| formula | space group | case | method | remark | result |
|---|---|---|---|---|---|
| Ge7Ni12Sr2 | P-6 | - | r2SCAN meta-GGA | - | ωp 2.47 eV; rms electron group velocity at EF 2.21 ×10⁵ m/s; figure of merit ρ0λ 19.6 ×10⁻¹⁶ Ω m²; plasma frequency along the direction where it is lowest 1.64 eV; ħω_p (max) 3.59 eV; ρλ along the most favorable axis 10.3 ×10⁻¹⁶ Ω m² |
| In5Sc6Sn | Immm | 119Sn Mössbauer effect | r2SCAN meta-GGA | - | Sn Mössbauer isomer shift with respect to CaSnO3 or SnO2 1.82 mm/s; electric quadrupole splitting at the tin nucleus 1.32 mm/s; zz component of the Sn electric-field-gradient tensor in its principal axis system -15.9 ×10²¹ V/m²; quadrupole asymmetry parameter for tin 0.04 |
| Co2NiPt | Amm2 | ε_biax = -1.5% in the (100) plane | SOGGA | - | magnetization M 1.1 μB per atom |
| lithium peroxide (Li2O2) | C2/m | fluorine-for-oxygen substitution (F_O), reservoirs: phases into which the host would decompose | r2SCAN with HSE06 band edges | further charges may be stable | defect formation energy ΔHD,q (q = 0, EF = EV) 0.62 eV; defect formation energy ΔHD,q (q = -1, EF = EV) 3.21 eV |
| K3Cr(AsO4)2 | P-3m1 | - | r2SCAN+U | - | zz component of the Cr electric-field-gradient tensor in its principal axis system -0.177 ×10²¹ V/m²; quadrupole asymmetry parameter for chromium 0.24; Cr NQCC (absolute value) 0.641 MHz; highest NQR transition frequency for Cr 0.324 MHz; zz component of the As electric-field-gradient tensor in its principal axis system -9.22 ×10²¹ V/m²; quadrupole asymmetry parameter for arsenic 0.00 |
| As4Cu2LaSc | P4mm | - | r2SCAN meta-GGA | - | interband imaginary permittivity ε″ at 0.5 eV 40; interband imaginary permittivity ε″ at 0.75 eV 19; interband imaginary permittivity ε″ at 1 eV 14; interband imaginary permittivity ε″ at 1.25 eV 14; interband imaginary permittivity ε″ at 1.5 eV 15; interband imaginary permittivity ε″ at 2 eV 14 |
| Ba3Mn2O5 | Immm | in the Ba3Cu2O5 lattice | DFT (PBEsol) | - | lowest optical-branch frequency at the BZ center (negative for an imaginary mode) 72.93 cm^-1 |
| YCrO4 | I41/amd | - | optB86b-vdW | - | spin moment of chromium 0.74 μB |
| BaMg2O7Si2 | C2/c | ε_biax = +1.5% in the (001) plane | r2SCAN meta-GGA | without LO-TO splitting | highest Γ-point phonon frequency 1040 cm^-1 |
| GaMnMoO6 | P42nm | - | r2SCAN+U | - | saturation magnetisation μ_0M_s 0.51 T |
| C14H12Br2O2 | P-1 | - | r2SCAN+rVV10 | - | energy separation between the two highest valence bands 0.03 eV |
| AsC2Se3Y6 | C2/m | - | r2SCAN meta-GGA | - | E_form -1.6 eV per atom |
| samarium oxybromide (SmOBr) | P4/nmm | mobile electrons | r2SCAN with spin–orbit coupling | - | 600 K Seebeck coefficient when doped to 1e+18 carriers per cubic centimeter -670 μV K⁻¹; 600 K Seebeck coefficient when doped to 1e+19 carriers per cubic centimeter -474 μV K⁻¹; 600 K Seebeck coefficient when doped to 1e+20 carriers per cubic centimeter -295 μV K⁻¹; 600 K Seebeck coefficient when doped to 1e+21 carriers per cubic centimeter -157 μV K⁻¹ |
| rubidium disulfide (Rb2S2) | P-62m | - | r2SCAN+rVV10 | - | E_form -1.1 eV per atom |
| Br6Fr2LiYb | Fm-3m | - | r2SCAN+rVV10 | - | Li–Br nearest-neighbor distance 2.73 Å; Yb–Br nearest-neighbor distance 2.75 Å; Fr–Br nearest-neighbor distance 3.88 Å |
| AgCu3In4Te8 | P1 | electrons | HSE06 with spin–orbit coupling | - | 600 K Seebeck coefficient when doped to 1e+18 carriers per cubic centimeter -272 μV K⁻¹; 600 K Seebeck coefficient when doped to 1e+19 carriers per cubic centimeter -118 μV K⁻¹; 600 K Seebeck coefficient when doped to 1e+20 carriers per cubic centimeter -90 μV K⁻¹ |
| HgRb2Te2 | Ibam | - | r2SCAN with spin–orbit coupling | - | valence-band spin splitting 0.00 meV; valence-band spin-splitting constant 0.00 eV Å; spin splitting of the conduction band 0.00 meV; spin-splitting strength α in the conduction band 0.00 eV Å |
| C10H6N4O4 | Fmmm | - | r2SCAN+D3(BJ) | without LO-TO splitting | highest Γ-point phonon frequency 3215 cm^-1 |
| amorphous Hf73Y27 oxide | - | - | r2SCAN+rVV10 | a learned potential made the glass; this method failed its lab check; its conductivities tend to be low | Allen-Feldman thermal conductivity at 600 K 0.976 W m-1 K-1 |
| PdNi2P | Cmcm | (001) surface, 6.5 Å film | MACE-MPA-0 (machine-learned potential) | - | surface energy 1.8 J/m^2 |
| Sr2Pt2Ge | Fdd2 | - | HSE06 hybrid DFT | - | calculated energy band gap 0.0 eV |
| AuO2Sc | R-3m | - | Boltzmann equation in r2SCAN | - | proportion of κL due to wave-like phonon tunnelling at 300 K (Boltzmann equation, r2SCAN) 0.90 %; highest-to-lowest directional ratio of lattice thermal conductivity κl at 300 K obtained by solving the BTE with r2SCAN force constants 1.37; lowest directional κL at 300 K (r2SCAN, phonon BTE) 14.95 W m-1 K-1; mean phonon Γ/ω at 300 K (r2SCAN BTE) 1.57 %; average lattice thermal conductivity at 300 K (r2SCAN) 16.8 W m-1 K-1 |
| CoScZn2 | Cmcm | - | r2SCAN meta-GGA | - | Co–Zn nearest-neighbor distance 2.47 Å; Sc–Co nearest-neighbor distance 2.57 Å |
| BaHgO6Os | C2 | - | r2SCAN meta-GGA | - | n-type DOS effective mass 13 m0; electron effective density of states (Nc) at 300 K 1.1e+21 per cm³; energy separation to the next conduction band 0.28 eV; mh 5.4 m0; hole DOS mass mdh 11 m0; 300 K effective density of valence-band states NV 8.8e+20 per cm³ |
| MgAu2Ga2 | P63/mmc | - | r2SCAN meta-GGA | - | volume-specific absorption cross-section σ_abs/V of a small sphere in H₂O (400–700 nm) 15 μm²/μm³; volume-specific absorption cross-section σ_abs/V of a small sphere in H₂O (700–1350 nm) 3.4 μm²/μm³ |
| F6FeW | Fm-3m | - | sX-LDA | - | maximum local spin moment 4.572 μB |
| B2FeMn | Pmc21 | - | r2SCAN meta-GGA | - | E_form -0.4 eV per atom |
| Pt2RhY3 | Cmmm | - | r2SCAN meta-GGA | - | spectral width of the indefinite-permittivity range 0.00 eV; average imaginary part of the interband relative permittivity (800–2500 nm) 17 |
| Br4CaCsRb | I4mm | - | r2SCAN+rVV10 | - | energy separation between the two highest valence bands 0.00 eV |
| Al2GaHf3PdRh2 | Cm | cobalt-for-rhodium substitution (Co_Rh), site fraction 1/6 | r2SCAN+rVV10 | - | ΔE_sub 1.2 eV |
| NbSiSb | P4/nmm | (100) surface, 9.1 Å film | DFT (PBEsol) | - | workfunction 4.4 eV |
| BiSbTe3 | R3m | - | r2SCAN+D3(BJ) | - | volume 34 Å^3/atom |